Within the study of a defect (r2SCAN+rVV10, against HSE06's band edges), Na on Cd's site in Cd2ZnTe3 (space group Cc) is found to have an E_f(defect) at E_F = (E_V + E_C)/2 for the most favorable chemical potentials of 0.48 eV.
Within the study of a defect (r2SCAN, against HSE06's band edges), Ca_Bi in Bi14WO24 (space group No. 1) is found to have an E_f(defect) at E_F = (E_V + E_C)/2 for the most favorable chemical potentials of 0.24 eV.